| Formula | Space group | Theory | Remark | Result |
|---|---|---|---|---|
| barium orthovanadate (Ba₃V₂O₈) | R3̄m | PBE+D3 | - | unit-cell volume (hexagonal axes, Z = 3) 618.1 Å³ |
| MgCu₂O₃ | Pmmn | PET-OMat-S (machine-learned potential) | - | unit-cell volume (12 atoms) 125.0 Å³ |
| ordered Sn₀.₂₅Ge₀.₇₅Se | Cm | PBE | - | unit-cell volume 403.6 Å³; number of atoms in the cell 16; volume per atom 25.23 Å³ |
| fluorite calcium difluoride | - | HISS+SOC | - | unit-cell volume 161.8 Å³; number of atoms in the cell 12 |
| CaCd₃O₄ | Cmmm | r2SCAN+rVV10 | - | unit-cell volume 208.5 Å³; number of atoms in the cell 16 |
| Na₂LiPb | F4̄3m | r2SCAN+rVV10 | - | unit-cell volume 397.5 Å³; number of formula units Z 4 |
| manganese monotelluride (MnTe) | I4/m | r2SCAN | - | unit-cell volume (16 atoms) 432.2 Å³ |
| Pr₂Ir₃Al | P6₃/mmc | PBEsol | - | unit-cell volume 221.8 Å³; number of formula units Z 2; volume per atom 18.48 Å³ |
| chromic sulphate (Cr₂(SO₄)₃) | R3̄ | r2SCAN+D3 | D3 may have made this false | unit-cell volume (hexagonal axes, Z = 6) 1276 Å³; volume per atom 12.51 Å³ |
| BaFBr | P6̄m2 | r2SCAN | - | unit-cell volume (Z = 1) 80.44 Å³ |
| TiNi₅As | P4/mmm | SevenNet-0 (machine-learned potential) | - | unit-cell volume 86.89 Å³; number of formula units Z 1; volume per atom 12.41 Å³ |
| Ti₆AuGa₅ | Immm | r2SCAN | - | unit-cell volume (Z = 2) 375.3 Å³ |
| full-Heusler CrRu₂Al | Fm3̄m | PBEsol | not the ground state | unit-cell volume (16 atoms) 205.7 Å³; volume per atom 12.86 Å³ |
| Ba₃Au₃In₆SiGe₂ | Fmm2 | PBEsol | - | unit-cell volume 1496 Å³; number of atoms in the cell 60 |
| Lu₂Hf₂BS₃ | P3̄m1 | PBE | - | unit-cell volume (8 atoms) 142.0 Å³ |
| Sr₂RhZn | R3m | r2SCAN | - | unit-cell volume (hexagonal axes) 389.7 Å³; number of atoms in the cell 12; volume per atom 32.47 Å³ |
| WRh₂ | Pnma | r2SCAN | - | unit-cell volume 172.1 Å³; number of atoms in the cell 12; volume per atom 14.34 Å³ |
| HfSi₃O₈ | C2 | SevenNet-l3i5 (machine-learned potential) | - | unit-cell volume (24 atoms) 440.8 Å³ |
| B5C36N5 | Cm | r2SCAN | - | unit-cell volume 846.4 Å³; number of formula units Z 2 |
| TiWCo₉Cu | R3m | EAM (force field) | - | unit-cell volume (hexagonal axes, Z = 3) 434.8 Å³; volume per atom 12.08 Å³ |
| Sc₃Ni₄Ge₄ | Immm | r2SCAN | - | unit-cell volume 335.3 Å³; number of atoms in the cell 22; volume per atom 15.24 Å³ |
| Li₃TaS₄ | Pmn2₁ | r2SCAN+rVV10 | - | unit-cell volume (16 atoms) 342.6 Å³ |
| AgSc₇B₂₄O₄₈ | P1 | r2SCAN | - | unit-cell volume 913.6 Å³; number of formula units Z 1 |
| Ir₉Pt | P6̄m2 | GFN1-xTB (tight binding) | - | unit-cell volume 156.6 Å³; number of atoms in the cell 10 |
| W3O8 | Cmmm | PBE | - | unit-cell volume 256.7 Å³; number of formula units Z 2; volume per atom 11.67 Å³ |
| PtGe₂S₂ | R3̄ | r2SCAN+rVV10 | - | unit-cell volume (hexagonal axes, 45 atoms) 888.3 Å³ |
| rocksalt strontium monotelluride | - | r2SCAN | - | unit-cell volume (8 atoms) 301.7 Å³ |
| Rb₂NdYS₄ | P2/m | r2SCAN+rVV10 | - | unit-cell volume (8 atoms) 224.2 Å³; volume per atom 28.02 Å³ |
| tetragonal lithium indate | - | r2SCANh | - | unit-cell volume (16 atoms) 172.6 Å³ |
| Ta₆WMo₅ | Immm | r2SCAN+rVV10 | - | unit-cell volume 396.7 Å³; number of atoms in the cell 24 |
| lithium vanadium disulfide (LiVS₂) | C2/m | MACE-MPA-0 (machine-learned potential) | - | unit-cell volume (Z = 2) 123.5 Å³ |
| RbSn₃₀MoSe₃₂ | P1 | r2SCAN+rVV10 | - | unit-cell volume 1745 Å³; number of formula units Z 1; volume per atom 27.27 Å³ |